Calculated properties

TaNbC (space group No. 157) | vdW-DF-cx | cell volume V (9 atoms) 123.8 Å³
Nb2CSeS (space group No. 156) | r2SCAN+rVV10 | volume of the conventional unit cell (Z = 1) 83.55 Å³
RbAuS3 (space group No. 15) | r2SCAN+rVV10 | volume of the conventional unit cell (20 atoms) 535.8 Å³
lithium tetraiodoaluminate (LiAlI4) (space group No. 112) | LDA | unit cell volume (Z = 2) 426.2 Å³
YBiOS2 (space group No. 46) | GGA-PBEsol | volume of the conventional unit cell (Z = 4) 400.9 Å³
CsThI3 (space group No. 44) | r2SCAN+rVV10 | conventional cell volume (40 atoms) 1796 Å³
Mg4In5Ga (space group No. 123) | PET-OMat-S (machine-learned potential) | unit cell volume 235.0 Å³ | number of formula units Z 1
cubic PZO | GGA-PBEsol | unit cell volume 70.98 Å³ | number of atoms in the cell 5 | volume per atom 14.20 Å³
MgTiNb2 (space group No. 129) | r²SCAN | unit cell volume 1526 Å³ | number of formula units Z 20 | volume per atom 19.07 Å³
CrZrCN (space group No. 123) | GGA-PBEsol | volume of the conventional unit cell 42.38 Å³ | number of atoms in the cell 4
B1 lithium fluoride | LDA | unit cell volume 59.86 Å³ | number of atoms in the cell 8 | volume per atom 7.483 Å³
LiNbO3-type zinc metatitanate | MACE-MPA-0 (machine-learned potential) | unit cell volume (hexagonal axes) 319.9 Å³ | number of formula units Z 6
ordered Hf0.5Zr0.5O2 (space group No. 88) | SevenNet-0 (machine-learned potential) | cell volume (24 atoms) 276.6 Å³
Ca2PtCuAl4 (space group No. 38) | GGA-PBEsol | volume of the conventional unit cell 303.4 Å³ | number of formula units Z 2
RuIr2Si2 (space group No. 164) | PET-OMat-S (machine-learned potential) | unit cell volume 71.57 Å³ | number of atoms in the cell 5
InPbAl4 (space group P2/m) | MACE-MPA-0 (machine-learned potential) | cell volume V 129.7 Å³ | number of formula units Z 1
Li2AgPSe4 (space group No. 121) | GGA-PBEsol | conventional cell volume 361.7 Å³ | number of formula units Z 2
Zn3S2Se (space group No. 44) | GGA-PBEsol | conventional cell volume (12 atoms) 242.5 Å³
TiNb9 (space group P4/mmm) | MACE-MPA-0 (machine-learned potential) | unit cell volume (10 atoms) 181.6 Å³
RbLiCuAs (space group No. 11) | GGA-PBEsol | unit cell volume 200.9 Å³ | number of formula units Z 2 | volume per atom 25.12 Å³
AgCu5P (space group No. 123) | vdW-DF3-opt2 | volume of the unit cell (Z = 1) 92.41 Å³
SrLaBiZrO6 (space group No. 146) | GGA-PBEsol | unit cell volume (hexagonal axes) 469.9 Å³ | number of atoms in the cell 30 | volume per atom 15.66 Å³
GeRu2O6 (space group No. 65) | r²SCAN | unit cell volume 366.5 Å³ | number of formula units Z 4 | volume per atom 10.18 Å³
ErWC2 (space group No. 62) | r²SCAN | unit-cell volume (16 atoms) 203.4 Å³